{"formula": "rhombohedral Na3Ag3W2O6F6", "sg": "R-3", "case": "N incorporated on the O sublattice (NO)", "xc": "HSE", "transition level ε(1+/0) measured from the VBM [eV]": 0.37, "transition level ε(1+/0) measured down from the CBM [eV]": 3.65, "transition level ε(0/1-) measured from the VBM [eV]": 1.23, "transition level ε(0/1-) measured down from the CBM [eV]": 2.79}
{"formula": "orthorhombic hafnium oxide (HfO2)", "sg": "Pca21", "case": "pair made of Ti incorporated on the Hf sublattice and a native O interstitial (Ti_{Hf}–O_{i})", "xc": "PBE0", "transition level ε(2+/0) measured from the VBM [eV]": 1.43, "transition level ε(0/2-) measured from the VBM [eV]": 2.82, "transition level ε(2-/3-) measured from the VBM [eV]": 4.44, "transition level ε(3-/4-) measured from the VBM [eV]": 5.88}
{"formula": "orthorhombic hafnium trisulfide (HfS3)", "sg": "Cmcm", "case": "F incorporated on the S sublattice (FS), on the 4c site with fractional coordinates (0, 0.72, 0.25)", "xc": "DD-RSH-CAM", "transition level ε(1+/1-) measured from the VBM [eV]": 1.62, "transition level ε(1+/1-) measured down from the CBM [eV]": 0.48}
{"formula": "orthorhombic Au2O(SeO3)2", "sg": "Pba2", "case": "Cu interstitial (Cu_{i})", "xc": "HSE", "remark": "further charges may be stable", "transition level ε(2+/1+) measured from the VBM [eV]": 0.84, "transition level ε(2+/1+) measured down from the CBM [eV]": 2.16, "transition level ε(1+/0) measured from the VBM [eV]": 2.33, "transition level ε(1+/0) measured down from the CBM [eV]": 0.67, "transition level ε(0/1-) measured from the VBM [eV]": 2.94, "transition level ε(0/1-) measured down from the CBM [eV]": 0.06}
{"formula": "tetragonal cadmium zinc telluride CdZnTe2", "sg": "P-4m2", "case": "Li incorporated on the Zn sublattice (LiZn)", "xc": "HSE", "transition level ε(0/1-) measured from the VBM [eV]": 0.06, "transition level ε(0/1-) measured down from the CBM [eV]": 1.76}
{"formula": "monoclinic Ba2SiSe4", "sg": "P21/m", "case": "antisite Se on the Si sublattice (SeSi)", "xc": "HSE", "remark": "further charges may be stable", "transition level ε(2+/0) measured from the VBM [eV]": 0.64, "transition level ε(2+/0) measured down from the CBM [eV]": 2.61, "transition level ε(0/2-) measured from the VBM [eV]": 1.68, "transition level ε(0/2-) measured down from the CBM [eV]": 1.57, "transition level ε(2-/4-) measured from the VBM [eV]": 2.28, "transition level ε(2-/4-) measured down from the CBM [eV]": 0.97}
{"formula": "orthorhombic magnesium zinc oxide MgZn2O3", "sg": "Imm2", "case": "H interstitial (H_{i})", "xc": "r2SCAN with HSE06 band edges", "transition level ε(1+/0) measured from the VBM [eV]": 3.14, "transition level ε(1+/0) measured down from the CBM [eV]": 0.06}
{"formula": "beta-magnesium pyrophosphate", "sg": "C2/m", "case": "C incorporated on the O sublattice (CO), on the 2c site with fractional coordinates (0, 0, 0.5)", "xc": "HSE", "transition level ε(2+/1+) measured from the VBM [eV]": 1.27, "transition level ε(2+/1+) measured down from the CBM [eV]": 6.23, "transition level ε(1+/0) measured from the VBM [eV]": 2.68, "transition level ε(1+/0) measured down from the CBM [eV]": 4.81, "transition level ε(0/1-) measured from the VBM [eV]": 2.83, "transition level ε(0/1-) measured down from the CBM [eV]": 4.66}
{"formula": "monoclinic BiSbTe3", "sg": "P2/m", "case": "H interstitial (H_{i})", "xc": "DD-RSH-CAM", "remark": "further charges may be stable", "transition level ε(1+/1-) measured from the VBM [eV]": 0.41, "transition level ε(1+/1-) measured down from the CBM [eV]": 0.08}
{"formula": "BaGa4O7", "sg": "Pmn21", "case": "interstitial O", "xc": "r2SCAN with HSE06 band edges", "remark": "further charges may be stable", "transition level ε(1+/0) measured from the VBM [eV]": 1.70, "transition level ε(1+/0) measured down from the CBM [eV]": 2.88, "transition level ε(0/2-) measured from the VBM [eV]": 2.46, "transition level ε(0/2-) measured down from the CBM [eV]": 2.12}
{"formula": "NaCl-type barium selenide", "case": "native Se interstitial (Se_{i})", "xc": "DD-RSH-CAM", "remark": "further charges may be stable", "transition level ε(2+/0) measured from the VBM [eV]": 0.76, "transition level ε(2+/0) measured down from the CBM [eV]": 2.67, "transition level ε(0/2-) measured from the VBM [eV]": 3.03, "transition level ε(0/2-) measured down from the CBM [eV]": 0.40}
{"formula": "aluminum nitride (AlN)", "case": "Zn incorporated on the Al sublattice (ZnAl)", "xc": "r2SCAN with HSE06 band edges", "remark": "further charges may be stable", "transition level ε(0/1-) measured from the VBM [eV]": 1.30, "transition level ε(0/1-) measured down from the CBM [eV]": 4.30, "expt.": "AlN (wurtzite, P63mc): defect level above the valence band = 740 meV (film, for Zn, acceptor, photoluminescence)"}
{"formula": "Sr2GaSbO6", "sg": "I4/m", "case": "O vacancy, site 4e at 0 0 0.25", "xc": "DD-RSH-CAM", "remark": "further charges may be stable", "transition level ε(2+/0) measured from the VBM [eV]": 3.42, "transition level ε(2+/0) measured down from the CBM [eV]": 1.20}
{"formula": "zinc blende GeSi", "case": "N interstitial (N_{i})", "xc": "r2SCAN with HSE06 band edges", "transition level ε(1+/0) measured from the VBM [eV]": 0.36, "transition level ε(1+/0) measured down from the CBM [eV]": 0.74, "transition level ε(0/1-) measured from the VBM [eV]": 0.61, "transition level ε(0/1-) measured down from the CBM [eV]": 0.48}
{"formula": "monoclinic zinc zirconium niobium oxide ZnZrNb2O8", "sg": "P2", "case": "N incorporated on the O sublattice (NO), Wyckoff position 2e at (0.28, 0.8, 0.81)", "xc": "DD-RSH-CAM", "remark": "further charges may be stable", "transition level ε(3+/1+) measured from the VBM [eV]": 2.52, "transition level ε(3+/1+) measured down from the CBM [eV]": 3.30, "transition level ε(1+/0) measured from the VBM [eV]": 2.65, "transition level ε(1+/0) measured down from the CBM [eV]": 3.17, "transition level ε(0/1-) measured from the VBM [eV]": 2.77, "transition level ε(0/1-) measured down from the CBM [eV]": 3.05}
{"formula": "rhombohedral cadmium tin fluoride CdSnF6", "sg": "R-3", "case": "Al incorporated on the Sn sublattice (AlSn)", "xc": "r2SCAN with HSE06 band edges", "remark": "further charges may be stable", "transition level ε(0/1-) measured from the VBM [eV]": 3.07, "transition level ε(0/1-) measured down from the CBM [eV]": 3.18}
{"formula": "In7GaO12", "sg": "C2/c", "case": "interstitial O", "xc": "HSE", "remark": "further charges may be stable", "transition level ε(2+/0) measured from the VBM [eV]": 0.74, "transition level ε(2+/0) measured down from the CBM [eV]": 1.91, "transition level ε(0/2-) measured from the VBM [eV]": 2.47, "transition level ε(0/2-) measured down from the CBM [eV]": 0.19}
{"formula": "orthorhombic indium aluminum nitride In2AlN3", "sg": "Cmc21", "case": "native N interstitial (N_{i})", "xc": "r2SCAN with HSE06 band edges", "transition level ε(2+/1+) measured from the VBM [eV]": 0.58, "transition level ε(2+/1+) measured down from the CBM [eV]": 1.48, "transition level ε(1+/0) measured from the VBM [eV]": 1.94}
{"formula": "Mg2PN3", "sg": "Cmc21", "case": "C on N's site, site 4a at 0 0.39 0.12", "xc": "r2SCAN with HSE06 band edges", "transition level ε(1+/0) measured from the VBM [eV]": 0.21, "transition level ε(1+/0) measured down from the CBM [eV]": 4.86, "transition level ε(0/1-) measured from the VBM [eV]": 1.71, "transition level ε(0/1-) measured down from the CBM [eV]": 3.36}
{"formula": "double perovskite Ba2CaTeO6", "case": "vacant Te site (VTe)", "xc": "HSE", "remark": "further charges may be stable", "transition level ε(2-/5-) measured from the VBM [eV]": 3.32, "transition level ε(2-/5-) measured down from the CBM [eV]": 1.90, "transition level ε(5-/6-) measured from the VBM [eV]": 3.43, "transition level ε(5-/6-) measured down from the CBM [eV]": 1.79}
{"formula": "AgCuAl2Te4", "sg": "I-42m", "case": "Sr on Ag's site", "xc": "DD-RSH-CAM", "transition level ε(1+/0) measured from the VBM [eV]": 1.78, "transition level ε(1+/0) measured down from the CBM [eV]": 0.02}
{"formula": "monoclinic TiGeO4", "sg": "P21/c", "case": "Nb incorporated on the Ti sublattice (NbTi)", "xc": "HSE", "remark": "further charges may be stable", "transition level ε(1+/0) measured from the VBM [eV]": 2.72, "transition level ε(1+/0) measured down from the CBM [eV]": 0.50}
{"formula": "monoclinic barium aluminum niobium oxide BaAlNbO5", "sg": "C2/c", "case": "native O interstitial (O_{i})", "xc": "HSE", "transition level ε(2+/1+) measured from the VBM [eV]": 1.04, "transition level ε(2+/1+) measured down from the CBM [eV]": 3.44, "transition level ε(1+/0) measured from the VBM [eV]": 1.21, "transition level ε(1+/0) measured down from the CBM [eV]": 3.27, "transition level ε(0/2-) measured from the VBM [eV]": 2.87, "transition level ε(0/2-) measured down from the CBM [eV]": 1.61}
{"formula": "trigonal barium metatantalate (BaTa2O6)", "sg": "P-31m", "case": "H interstitial (H_{i})", "xc": "HSE", "transition level ε(1+/1-) measured from the VBM [eV]": 4.22, "transition level ε(1+/1-) measured down from the CBM [eV]": 1.71}